Simulation summary

## ordered CaSe0.8Te0.2 (I4/m), (001) biaxial strain, ε = -3%
HSE06+BSE results
BSE refractive index at 589 nm: 2.616

## Mg30ZnFeO32 (P4/mmm), temp. 600 K
r2SCAN+U results
50% thermal conductivity accumulation frequency: 70 cm⁻¹
90% thermal conductivity accumulation frequency: 347 cm⁻¹

## D022-MgAl3 (I4/mmm)
r2SCAN results
elastic constant C13: 51.91 GPa
elastic constant C33: 117.7 GPa
elastic constant C44: 45.51 GPa
Poisson's ratio (Hill): 0.270
polycrystalline P-wave velocity: 7.162 km s⁻¹
aggregate shear-wave velocity V_S: 4.022 km s⁻¹

## SrTi2HfO6 (P-6m2), in the SrAl2HfO6 lattice
r2SCAN results
magnetic moment per atom: 0.20 μB/atom

## MgNi5As3 (Cmcm)
r2SCAN results
nearest-neighbour bond length d(Ni–As): 2.27 angstrom
nearest-neighbour bond length d(Mg–As): 2.75 angstrom

## ordered Mg0.5Zn0.5Se (I-42d), In incorporated on the Mg sublattice (In_Mg), substituted fraction x = 1/8
r2SCAN results
energy of substitution: 2.64 eV

## ordered Hg0.25Zn0.75Se0.25Te0.75 (Pmm2)
Stillinger-Weber (force field) results
min. optical phonon freq. at Γ (imag. as negative): 46.54 cm⁻¹

## Pt2Si (I4/mmm), +1% uniaxial strain along [110]
rSCAN results
electronic DOS in a window of about ±0.2 eV centered on the Fermi energy: 0.251 states/eV per atom
mean magnitude of the group velocity on the Fermi surface: 10.51 10⁵ m/s

## Eu2BiInO7 (Imma)
HSE06 results
calculated smallest direct gap: 2.20 eV

## GdFe5P3 (Pnma)
r2SCAN results
V_zz(Gd): -3.14 ×10²¹ V/m²
gadolinium electric field gradient (EFG) asymmetry parameter: 0.59
Gd NQCC (absolute value): 96.5 MHz
highest Gd NQR frequency: 50.9 MHz

## CaYIr (F-43m)
r2SCAN results
ω_p: 1.06 eV
RMS Fermi velocity: 3.78 ×10⁵ m/s
ρλ: 200 ×10⁻¹⁶ Ω m²

## C12H4N2O2 (P-1)
rVV10 results
remark: without LO-TO splitting
highest phonon wavenumber at q = 0 (without LO–TO splitting): 3219 cm⁻¹

## amorphous Hf31Al30Si21Y18 oxide
r2SCAN+rVV10 results
remark: a learned potential made the glass; this method failed its lab check; its conductivities tend to be low
harmonic (Allen-Feldman) thermal conductivity at 100 K: 0.380 W/m·K
harmonic (Allen-Feldman) thermal conductivity at 150 K: 0.534 W/m·K
harmonic (Allen-Feldman) thermal conductivity at 200 K: 0.648 W/m·K
harmonic (Allen-Feldman) thermal conductivity at 250 K: 0.731 W/m·K
harmonic (Allen-Feldman) thermal conductivity at 400 K: 0.871 W/m·K
harmonic (Allen-Feldman) thermal conductivity at 500 K: 0.917 W/m·K

## Hf3Fe4Al (R-3m)
rev-vdW-DF2 results
electronic DOS in a window of about ±0.2 eV centered on the Fermi energy: 0.829 states/eV per atom

## La5Pd2In19 (P4/mmm)
r2SCAN results
stiffness coefficient c11: 105 GPa
stiffness coefficient c12: 36.2 GPa
stiffness coefficient c13: 39.0 GPa
stiffness coefficient c33: 105 GPa
stiffness coefficient c44: 30.1 GPa
stiffness coefficient c66: 32.6 GPa

## SrLaZn2Si2 (P-3m1), (11-20) slab, film thickness 6.3 Å
WC results
surface energy γ: 1.39 J/m^2

## W2Mo2S2Te5Se (Cm)
HSE06+D3 results
cell length a: 11.63 angstrom
unit cell dimension b: 6.733 angstrom
length of lattice vector c: 8.159 angstrom
theoretical density: 8.053 g/cm³
average nearest-neighbor distance ⟨d_NN⟩: 2.529 angstrom
angle β between the conventional lattice vectors a and c: 120.1 °

## plumboselite (Pb3O2(SeO3)) (Cmc21), holes
r2SCAN with spin–orbit coupling results
absolute Seebeck coefficient S(T = 300 K) at doping level N = 1e+18 cm⁻³: 615 uV/K
absolute Seebeck coefficient S(T = 300 K) at doping level N = 1e+19 cm⁻³: 418 uV/K
absolute Seebeck coefficient S(T = 300 K) at doping level N = 1e+20 cm⁻³: 230 uV/K
absolute Seebeck coefficient S(T = 300 K) at doping level N = 1e+21 cm⁻³: 89 uV/K

## Sr2Ir2InSi (P4mm)
WC results
calculated E_gap: 0.00 eV

## C16H14N4S2 (Pc)
r2SCAN+rVV10 results
per-atom electron population of the occupied S(3p) states: 3.9
DOS-weighted average of E − E_VBM over occupied S 3p states: -2.43 eV

## Tb4PtGa12 (Im-3m)
r2SCAN results
volume per atom: 18.5 Å^3/atom

## Ta(110) (Im-3m) on AlSb(110) (F-43m)
r2SCAN+rVV10 results
minimum atom–atom distance between film and substrate: 2.67 angstrom
interface dipole potential step ΔV: 0.58 eV

## Pb(SH)2 (Pm)
r2SCAN results
conduction-band effective mass: 0.26 m₀

## Hf2TiS4 (C2/m)
r2SCAN results
ω_p: 2.06 eV
RMS Fermi velocity: 2.98 ×10⁵ m/s
ρλ: 40.2 ×10⁻¹⁶ Ω m²
minimum plasma energy ħω_p: 1.64 eV
plasma frequency along the direction where it is highest: 2.57 eV
ρλ product along the best axis: 28.3 ×10⁻¹⁶ Ω m²